When C14 Laves phase ErTc2 is calculated with r2SCAN, the spectral extent of optical hyperbolicity is 0.00 eV and the absorptive part ε2 of the interband dielectric function averaged from 800 to 2500 nm is 65. When monoclinic Ca2 Hf1 Sb4 Ti1 [P21/m] (2 + 2 superlattice) is calculated with r2SCAN, the mean interatomic distance between titanium and its 6 nearest neighbouring atoms is 2.849 angstrom and the mean interatomic distance between hafnium and its 6 nearest neighbouring atoms is 2.911 angstrom. When orthorhombic La2 Ni3 Si6 [Cmmm] is calculated with r2SCAN, the stiffness matrix element C44 is 98.3 GPa, the stiffness matrix element C55 is 69.3 GPa and the stiffness matrix element C66 is 105 GPa. We ran r2SCAN on Ba2MgPd3Sn4 [P-4m2] (remark: metallic, and in good metals electrons carry most of the heat) and found that its bulk/shear modulus ratio is 2.63, its longitudinal sound velocity is 3.71 km s⁻¹, its transverse wave speed cT is 1.86 km s⁻¹, its mean sound velocity vm is 2.09 km s⁻¹, its Debye temperature TD is 212 K and its κ_min is 0.48 W m-1 K-1. When trigonal Ga1 Ge1 H1 Sr1 [P3m1] is calculated with r2SCAN + SOC (remark: The undoped crystal's own electrons and holes change the coefficient by 10 μV/K or more up to 10¹⁸ per cm³ at 900 K, and the second set's often at heavier doping and lower temperature too. Those values hang on the gap, and on giving electrons and holes the same relaxation time. r2SCAN usually makes a gap too narrow. HSE06 gives these bands a gap of 0.97 eV), the Seebeck coefficient along a at zero doping and T = 600 K is -229 μV K⁻¹, the Seebeck coefficient along a at zero doping and T = 900 K is -186 μV K⁻¹, the thermoelectric power of the undoped crystal parallel to the c axis at 600 K is -78 μV K⁻¹ and the thermoelectric power of the undoped crystal parallel to the c axis at 900 K is -97 μV K⁻¹. We ran r2SCAN shifted to the HSE06 gap on AgHfTeO6 [C2/c] and found that its theoretical E_onset − Eg is 0.13 eV, its energy at which direct absorption first reaches 10 per micrometre is 2.21 eV, its α_direct at λ = 589 nm is 1.1 per μm and its photovoltaic efficiency limit of a 0.5 μm film from direct optical transitions is 18.6 %. We ran AMSET without the carriers' screening of phonons (r2SCAN's bands fitted to HSE06's, with spin-orbit coupling) on trigonal Cs2 F6 Sn1 [P-3m1] and found that its POP share of the total hole scattering rate at 900 K (pure crystal) is 98 %, its thermoelectric power factor (PF) anisotropy ratio, best/worst axis, with hole doping optimized for the best axis (AMSET, T = 900 K) is 1.4, its maximum p-type power factor along the best axis at 900 K from AMSET is 0.1 μW/(cm K²), its p-type conductivity at p = 10¹⁹ cm⁻³ and 900 K (AMSET) is 0.00 S/cm and its AMSET-calculated mobility at 900 K for a hole concentration of 10¹⁹ cm⁻³ is 0.0 cm² V⁻¹ s⁻¹. When hexagonal Ba1 La1 N7 Si4 [P63mc] is calculated with r2SCAN, the r2SCAN Eg w/o SOC is 2.96 eV.